Computed values

With DFT-r2SCAN, we obtain for gudmundite (FeSSb) a unit-cell volume (Z = 4) of 197.4 Å³.
Calculations on monoclinic Nb<sub>3</sub>RuTa<sub>6</sub> (P2<sub>1</sub>/m) with DFT-r2SCAN yield a unit-cell volume (20 atoms) of 350.0 Å³.